Calculated properties

formula	symmetry	functional	result
hcp elemental magnesium	-	PET-OMAD-S (machine-learned potential)	unit cell volume 44.82 Å³; number of atoms in the cell 2; volume per atom 22.41 Å³
Pt6SnPb	P4/mmm, no. 123	DFT-PBEsol	unit cell volume (8 atoms) 131.7 Å³